{"compound": "Ti₃Rh₂Pd", "space_group": "P4/mmm, tetragonal", "method": "DFT-r2SCAN", "cell volume V [Å³]": 90.48, "number of atoms in the cell": 6, "volume per atom [Å³]": 15.08}
{"compound": "Cs3LiCu2MgTe4", "space_group": "C2/m", "method": "r²SCAN+rVV10", "cell volume V [Å³]": 1400, "number of atoms in the cell": 44}
{"compound": "ordered Cd₃As₁.₅P₀.₅", "space_group": "R3̄m, rhombohedral", "method": "MACE-MPA-0 (machine-learned potential)", "cell volume V (hexagonal axes, 30 atoms) [Å³]": 792.8, "volume per atom [Å³]": 26.43}
{"compound": "AlB₄Sb₅", "space_group": "R3m, rhombohedral", "method": "DFT-HSE06", "cell volume V (hexagonal axes) [Å³]": 595.7, "number of formula units Z": 3}
{"compound": "SrRh₂", "space_group": "Fd3̄m, cubic", "method": "RPBE", "cell volume V (24 atoms) [Å³]": 481.9}
{"compound": "PdCd", "space_group": "Pm3̄m, cubic", "method": "DFT-r2SCAN", "cell volume V (2 atoms) [Å³]": 33.90}
{"compound": "MnRhF₆", "space_group": "R3̄, rhombohedral", "method": "DFT-r2SCAN", "remark": "not the ground state", "cell volume V (hexagonal axes, 24 atoms) [Å³]": 287.4, "volume per atom [Å³]": 11.98}
{"compound": "Pt₄Ni", "space_group": "I4/mmm, tetragonal", "method": "PET-OMat-S (machine-learned potential)", "cell volume V (Z = 2) [Å³]": 146.7, "volume per atom [Å³]": 14.67}
{"compound": "Au", "method": "DFT-PBE", "cell volume V [Å³]": 72.78, "number of atoms in the cell": 4}
{"compound": "LaZn₅Ga₇", "space_group": "Imm2, orthorhombic", "method": "DFT-r2SCAN", "cell volume V [Å³]": 452.9, "number of formula units Z": 2, "volume per atom [Å³]": 17.42}
{"compound": "Li₇Pt₂As₃", "space_group": "P3m1, trigonal", "method": "DFT-r2SCAN", "cell volume V (Z = 1) [Å³]": 165.7}
{"compound": "monoclinic Sm₂MoO₆", "method": "DFT-HSE06", "cell volume V [Å³]": 974.2, "number of atoms in the cell": 72}
{"compound": "BaHf₂S₄", "space_group": "P2/m, monoclinic", "method": "DFT-r2SCAN", "cell volume V [Å³]": 172.0, "number of atoms in the cell": 7}
{"compound": "LiNbO₂F₂", "space_group": "P2₁/c, monoclinic", "method": "r²SCAN+rVV10", "cell volume V [Å³]": 265.4, "number of atoms in the cell": 24}
{"compound": "SO₂", "space_group": "I4₁/amd, tetragonal", "method": "r²SCAN+rVV10", "cell volume V [Å³]": 128.8, "number of formula units Z": 4}
{"compound": "YGa", "space_group": "Cmcm, orthorhombic", "method": "DFT-r2SCAN", "cell volume V [Å³]": 191.2, "number of formula units Z": 4, "volume per atom [Å³]": 23.90}
{"compound": "CoAl5", "space_group": "Pmma", "method": "DFT-r2SCAN", "cell volume V [Å³]": 184.3, "number of atoms in the cell": 12}
{"compound": "SiSn", "space_group": "C2/c, monoclinic", "method": "DFT-PBEsol", "cell volume V [Å³]": 424.0, "number of formula units Z": 8}
{"compound": "ThSi₂N₂", "space_group": "P3̄m1, trigonal", "method": "r²SCAN+D4", "cell volume V (Z = 1) [Å³]": 82.85}
{"compound": "GaAlO3", "space_group": "Cm", "method": "DFT-PBEsol", "cell volume V (20 atoms) [Å³]": 200.0, "volume per atom [Å³]": 10.00}
{"compound": "Na2O", "space_group": "Pn-3m", "method": "PET-OMat-S (machine-learned potential)", "cell volume V [Å³]": 129.2, "number of formula units Z": 2, "volume per atom [Å³]": 21.54}
{"compound": "Ta3Mn", "space_group": "P4/mmm", "method": "DFT (LDA)", "cell volume V (4 atoms) [Å³]": 61.52, "volume per atom [Å³]": 15.38}
{"compound": "Fe2VAl", "space_group": "F-43m", "method": "DFT-r2SCAN", "cell volume V [Å³]": 205.3, "number of atoms in the cell": 16, "volume per atom [Å³]": 12.83}
{"compound": "Ti₄In₃B₂", "space_group": "P6₃/mmc, hexagonal", "method": "DFT-r2SCAN", "cell volume V [Å³]": 313.0, "number of atoms in the cell": 18}